Simulation summary

Sn6S5 [C2/m] by PET-OMAD-S (machine-learned potential) => unit cell volume (22 atoms) 517.7 Å³